Computed values

formula; space group; system; method; remark; result; measured
Sc2Cu2P3; C2/m, No. 12; -; r2SCAN; -; resistivity times mean free path along worst axis 186 ×10⁻¹⁶ Ω m²; -
amorphous Hf53Lu47 oxide; -; -; r²SCAN+rVV10; a learned potential made the glass; "electronic dielectric constant 4.10; static dielectric constant 18.1"; -
ordered GaAs0.4Sb0.6; R3m, No. 160; -0.75% biaxial strain in the (0001) plane; r2SCAN; -; "density of states within about 0.2 eV of the Fermi level 0.021 states/eV per atom; energy relative to the unstrained cell 1.379 meV/atom; mean in-plane stress, positive in tension -1.039 GPa"; -
Mg2OS; Pmmn, No. 59; -; r2SCAN; -; "energy above hull 68 meV/atom; cohesive energy 4.56 eV/atom; density 2.90 g/cm³"; -
Rb2RuBr2Cl4; I4/mmm, No. 139; -; r²SCAN+rVV10; -; "energy above hull 3 meV/atom; cohesive energy 3.28 eV/atom; density 3.80 g/cm³"; -
rhombohedral bismuth(III) iodide; R-3, No. 148; on the r2SCAN+rVV10 structure; TASK; -; computed band gap 3.4 eV; band gap 1.78 eV (rhombohedral, indirect)
Sr2In2O5; C2/m, No. 12; La replacing Sr, in the growth that favours it most; r²SCAN with HSE06 band edges; -; "formation energy with Fermi level at valence band top (charge +1) -2.25 eV; formation energy with Fermi level at valence band top (charge 0) 0.76 eV"; -
La3YAs4; Cmmm, No. 65; on the lattice of La3YSb4; r2SCAN; -; lowest optical phonon at the zone centre (negative if imaginary) 53.22 cm⁻¹; -